Simulation summary

r2SCAN+D4 run on Al2Cl2I3Br in P1 (remark: doubtful: it includes the strain energy of another functional's geometry) finished: AlClBr2–AlClI2 mixing energy (P1 endmembers as reference) = 10.14 meV atom⁻¹